| Formula | Symmetry | Theory | Lattice vibrational free energy at 50 K [meV atom⁻¹] | Lattice vibrational free energy at 100 K [meV atom⁻¹] | Lattice vibrational free energy at 200 K [meV atom⁻¹] | Lattice vibrational free energy at 298 K [meV atom⁻¹] | Lattice vibrational free energy at 600 K [meV atom⁻¹] | Lattice vibrational free energy at 1000 K [meV atom⁻¹] |
|---|---|---|---|---|---|---|---|---|
| SrVTeO6 | P312, no. 149 | r²SCAN | 69 | 67 | 58 | 41 | -46 | -215 |
| Gd2ZnO4 | C2/m | r²SCAN | 54 | 51 | 38 | 17 | -87 | -281 |
| cadmium dihydroxide (Cd(OH)2) | P-3m1, no. 164 | r²SCAN+rVV10 | 151 | 149 | 140 | 125 | 46 | -106 |